[r²SCAN] Cu2BeAl [Fm-3m]: spectral width of the transparent region above the lowest plasmon frequency = 0.00 eV, spectral bandwidth of optical hyperbolicity = 0.00 eV, C* value in CIELAB colour space = 19, lightness in CIE L*a*b* colour space = 70, CIELAB red–green component = -12, yellowness (b*) = -15
[r²SCAN+rVV10] Ca2P [R-3m]: spectral width of the transparent region above the lowest plasmon frequency = 0.24 eV, spectral bandwidth of optical hyperbolicity = 0.30 eV, C* value in CIELAB colour space = 16, lightness in CIE L*a*b* colour space = 63, CIELAB red–green component = -15, yellowness (b*) = 4